CaIn<sub>2</sub>Zn<sub>4</sub> (I4/mmm) | DFT-PBEsol (remark: doubtful) | density of states within about 0.4 eV of the Fermi level: 0.366 states/eV per atom
Ga<sub>6</sub>PNSb<sub>4</sub> (C222) | SG4 | density of states within about 0.4 eV of the Fermi level: 0.213 states/eV per atom
Zr2PdPtCu2In2 (Pmmm), 2 + 2 superlattice | optPBE-vdW | density of states within about 0.4 eV of the Fermi level: 0.452 states/eV per atom
Ti<sub>2</sub>Nb<sub>3</sub>CrN<sub>6</sub> (P3m1) | DFT (r2SCAN) | density of states within about 0.4 eV of the Fermi level: 0.398 states/eV per atom | spin polarisation near the Fermi level: 1.82 % | largest spin moment on one atom: 2.483 μB